Calculated properties

Q: What does r2SCAN+D3(BJ) give for Sr2HfS4 [Pbam]?
A: The hole effective mass (harmonic mean over directions) is 0.643 m0.

Q: What does vdW-DF2 give for TiZrPtSe6 [P312]?
A: The hole effective mass (harmonic mean over directions) is 0.367 m0.

Q: What does TASK give for CsScSe2 [P-3m1]?
A: The hole effective mass (harmonic mean over directions) is 0.489 m0.

Task: estimate the DFT-r2SCAN result for PbCdSTe [R3m].
Answer: hole effective mass (harmonic mean over directions) 0.521 m0